First-principles data

S2 Sn1 Zr1 (space group P63/mmc, no. 194)
functional: r²SCAN
σ_abs/V for a small spherical nanoparticle in water at λ = 400–700 nm: 22 μm²/μm³
σ_abs/V for a small spherical nanoparticle in water at λ = 700–1350 nm: 7.8 μm²/μm³

Ca3Ga2GeSi (space group Imm2)
functional: r²SCAN
σ_abs/V for a small spherical nanoparticle in water at λ = 400–700 nm: 11 μm²/μm³
σ_abs/V for a small spherical nanoparticle in water at λ = 700–1350 nm: 5.8 μm²/μm³

Au2 Mg1 Zn4 (space group P42/mnm, no. 136)
functional: r²SCAN
σ_abs/V for a small spherical nanoparticle in water at λ = 400–700 nm: 13 μm²/μm³
σ_abs/V for a small spherical nanoparticle in water at λ = 700–1350 nm: 3.0 μm²/μm³

Zr3RhPt2In2Al (space group Amm2)
functional: r²SCAN
σ_abs/V for a small spherical nanoparticle in water at λ = 400–700 nm: 11 μm²/μm³
σ_abs/V for a small spherical nanoparticle in water at λ = 700–1350 nm: 4.3 μm²/μm³

Au1 N4 Ti5 (space group R-3m, no. 166)
functional: r²SCAN
σ_abs/V for a small spherical nanoparticle in water at λ = 400–700 nm: 29 μm²/μm³
σ_abs/V for a small spherical nanoparticle in water at λ = 700–1350 nm: 3.8 μm²/μm³

Ba1 Cu2 Ga3 (space group P6/mmm, no. 191)
functional: r²SCAN
σ_abs/V for a small spherical nanoparticle in water at λ = 400–700 nm: 19 μm²/μm³
σ_abs/V for a small spherical nanoparticle in water at λ = 700–1350 nm: 3.7 μm²/μm³

Ge2 Pd1 (space group Cmce, no. 64)
functional: r²SCAN
σ_abs/V for a small spherical nanoparticle in water at λ = 400–700 nm: 11 μm²/μm³
σ_abs/V for a small spherical nanoparticle in water at λ = 700–1350 nm: 4.4 μm²/μm³

Au1 Si1 Y1 (space group Pmmm, no. 47)
functional: r²SCAN
σ_abs/V for a small spherical nanoparticle in water at λ = 400–700 nm: 16 μm²/μm³
σ_abs/V for a small spherical nanoparticle in water at λ = 700–1350 nm: 8.4 μm²/μm³

Ag10 Al2 La1 (space group Fmmm, no. 69)
functional: r²SCAN
σ_abs/V for a small spherical nanoparticle in water at λ = 400–700 nm: 25 μm²/μm³
σ_abs/V for a small spherical nanoparticle in water at λ = 700–1350 nm: 3.0 μm²/μm³

Ca1 Ni1 Sr3 (space group Pm-3m, no. 221)
functional: r²SCAN
σ_abs/V for a small spherical nanoparticle in water at λ = 400–700 nm: 43 μm²/μm³
σ_abs/V for a small spherical nanoparticle in water at λ = 700–1350 nm: 6.4 μm²/μm³

Sc8CTe4Se3 (space group R-3m)
functional: r²SCAN
σ_abs/V for a small spherical nanoparticle in water at λ = 400–700 nm: 15 μm²/μm³
σ_abs/V for a small spherical nanoparticle in water at λ = 700–1350 nm: 10 μm²/μm³

CaZrP2 (space group R-3m)
functional: r²SCAN
σ_abs/V for a small spherical nanoparticle in water at λ = 400–700 nm: 17 μm²/μm³
σ_abs/V for a small spherical nanoparticle in water at λ = 700–1350 nm: 4.3 μm²/μm³

Hf1 Pt1 Rh2 (space group P4/mmm, no. 123)
functional: r²SCAN
σ_abs/V for a small spherical nanoparticle in water at λ = 400–700 nm: 9.0 μm²/μm³
σ_abs/V for a small spherical nanoparticle in water at λ = 700–1350 nm: 4.9 μm²/μm³

Ni1 Pt1 Sn2 Zn3 (space group P63/mmc, no. 194)
functional: r²SCAN
σ_abs/V for a small spherical nanoparticle in water at λ = 400–700 nm: 14 μm²/μm³
σ_abs/V for a small spherical nanoparticle in water at λ = 700–1350 nm: 5.9 μm²/μm³

FeRhSi (space group P4/nmm)
functional: r²SCAN
σ_abs/V for a small spherical nanoparticle in water at λ = 400–700 nm: 12 μm²/μm³
σ_abs/V for a small spherical nanoparticle in water at λ = 700–1350 nm: 3.3 μm²/μm³

Cu1 Fe1 Hf1 Zr1 (space group F-43m, no. 216)
functional: r²SCAN
σ_abs/V for a small spherical nanoparticle in water at λ = 400–700 nm: 16 μm²/μm³
σ_abs/V for a small spherical nanoparticle in water at λ = 700–1350 nm: 6.3 μm²/μm³